First-principles data

| Formula | Space group | Theory | Result |
|---|---|---|---|
| monoclinic FeCaF5 | P21/c | r2SCAN+U shifted to the HSE06 gap | refractive index along the c axis at 589 nm 1.48; index of refraction for 589 nm light polarized perpendicular to the bc-plane 1.50; refractive index n along [010] at λ = 589 nm 1.50 |
| triclinic GaKGe2F8 | P-1 | r2SCAN+rVV10 shifted to the HSE06 gap | refractive index n at 32° from [010] (λ = 589 nm) 1.57; index of refraction at 36° to the a-axis for a wavelength of 589 nm 1.61; RI at 589 nm (8° from the c axis) 1.69 |
| triclinic PbK2P2O7 | P-1 | r2SCAN shifted to the HSE06 gap | RI at 589 nm (9° from the c axis) 1.71; index of refraction at 19° to the a-axis for a wavelength of 589 nm 1.73; refractive index n at 36° from [010] (λ = 589 nm) 1.74 |
| monoclinic TiCaKCl6 | C2/c | r2SCAN+U+rVV10 shifted to the HSE06 gap | RI at 589 nm (21° from the c axis) 1.71; index of refraction at 21° to the a-axis for a wavelength of 589 nm 1.72; refractive index n along [010] at λ = 589 nm 1.74 |